NbOBrI (C2), sheet, 2 layers by PBE+D3(BJ) -> cleavage energy 0.28 J/m²
monoclinic In3Se2S (Cm, no. 8), nanosheet, 2 layers thick by PBE+D3(BJ) -> cleavage energy 0.32 J/m²
2H-TaS2 (P6_3/mmc, no. 194), nanosheet, 2 layers thick by PBE+D3(BJ) -> cleavage energy 0.59 J/m²
monoclinic GeSSe (P2/m, no. 10), nanosheet, thickness 1 layer by PBE+D3(BJ) -> cleavage energy 0.36 J/m²
monoclinic HfZrS3Se (Cm, no. 8), nanosheet, 2 layers thick by PBE+D3(BJ) -> cleavage energy 0.42 J/m²
vulcanite (CuTe) (Pmmn), sheet, 1 layer by PBE+D3 -> cleavage energy 0.45 J/m²
α-SnO (P4/nmm, no. 129), nanosheet, 2 layers thick by LDA -> cleavage energy 0.49 J/m²
HfSSe (C2/m), sheet, 1 layer by SevenNet-l3i5+D3(BJ) (machine-learned potential) -> cleavage energy 0.40 J/m²
TiPBr (P3m1), sheet, 1 layer by r2SCAN+D3(BJ)-ATM -> cleavage energy 0.30 J/m²
tetragonal Fe2PCl (P4mm, no. 99), nanosheet, 4 layers thick by LDA (remark: doubtful) -> cleavage energy 0.43 J/m²
ZrMoS4 (Pmmn), sheet, 2 layers by PBE+D3(BJ) -> cleavage energy 0.53 J/m²
HfZrSe4 (C2/m), sheet, 1 layer by LDA -> cleavage energy 0.31 J/m²
VSnS4 (C2/m), sheet, 2 layers by PBE+D3(BJ) -> cleavage energy 0.40 J/m²
CdI2-type HfS2, nanosheet, 4 layers thick by LDA -> cleavage energy 0.21 J/m²
monoclinic BiSbTe3 (P2_1/m, no. 11), nanosheet, 2 layers thick by PBE+D3(BJ) -> cleavage energy 0.46 J/m²
orthorhombic ordered W0.5Mo0.5O3 (Amm2, no. 38), nanosheet, 2 layers thick by rev-vdW-DF2 -> cleavage energy 0.30 J/m²
CdCl2-type CdBr2 (R-3m), sheet, 2 layers by LDA -> cleavage energy 0.12 J/m²
In3GaTeSe3 (Cm), sheet, 1 layer by SevenNet-0+D3(BJ) (machine-learned potential) -> cleavage energy 0.28 J/m²
trigonal MoSSe (P-3m1, no. 164), nanosheet, thickness 1 layer by PET-OMAD-S+D3(BJ) (machine-learned potential) -> cleavage energy 0.86 J/m²
MnNiCl2I2 (Cm), sheet, 2 layers by LDA -> cleavage energy 0.18 J/m²
rhombohedral SbI3, nanosheet, 2 layers thick by PBE+D3(BJ) -> cleavage energy 0.22 J/m²
monoclinic As4P3I3 (Cm, no. 8), nanosheet, thickness 1 layer by PBE+D3(BJ) -> cleavage energy 0.36 J/m²
rhombohedral Sb2Se2Te (R-3m, no. 166), nanosheet, 2 layers thick by r2SCAN+D3(BJ) -> cleavage energy 0.34 J/m²
PbSe (Cmcm), sheet, 2 layers by rev-vdW-DF2 -> cleavage energy 0.44 J/m²